La23PdO24(O2)12 (Pm)
functional: r2SCAN
cell volume: 1117 Å³
number of atoms in the cell: 72
volume per atom: 15.52 Å³

normal spinel Mg2SnO4 (Fd-3m)
functional: MACE-MPA-0 (machine-learned potential)
cell volume (56 atoms): 650.8 Å³

Cd3SeTe2 (I-4m2)
functional: Stillinger-Weber (force field)
cell volume: 381.5 Å³
number of atoms in the cell: 12

RhNi3Ag4 (R3m)
functional: r2SCAN
remark: doubtful
cell volume (hexagonal axes, 24 atoms): 345.4 Å³
volume per atom: 14.39 Å³

KAuO2 (C2/m)
functional: PBEsol+D3(BJ)
cell volume: 125.0 Å³
number of atoms in the cell: 8

SiGe3O8 (P-4m2)
functional: SevenNet-0 (machine-learned potential)
cell volume: 241.7 Å³
number of formula units Z: 1

β-MgPd3 (Pm-3m)
functional: SCAN
cell volume: 59.88 Å³
number of atoms in the cell: 4
volume per atom: 14.97 Å³

Y7NiB13 (P-6)
functional: r2SCAN
cell volume: 263.1 Å³
number of formula units Z: 1

TiSn4O10 (P-1)
functional: r2SCAN
cell volume: 352.5 Å³
number of formula units Z: 2

Ta4BC (I422)
functional: r2SCAN
cell volume: 158.8 Å³
number of atoms in the cell: 12
volume per atom: 13.23 Å³

Sr3Ru3O13 (P-1)
functional: r2SCAN
cell volume: 543.0 Å³
number of formula units Z: 2

Hg2Ge2P3As (C2)
functional: PET-OMat-S (machine-learned potential)
cell volume: 384.2 Å³
number of formula units Z: 2

Zn3Tl3Al2GaO12 (Cm)
functional: PBE
cell volume: 520.5 Å³
number of atoms in the cell: 42
volume per atom: 12.39 Å³

Cu2PtSi (Imm2)
functional: r2SCAN
cell volume (Z = 2): 101.0 Å³
volume per atom: 12.62 Å³

Mg2Pb2SeTe3 (Fmm2)
functional: PET-OMAD-S (machine-learned potential)
cell volume (32 atoms): 1199 Å³

GeSb2Te4 (R3m)
functional: rVV10
cell volume (hexagonal axes): 688.0 Å³
number of formula units Z: 3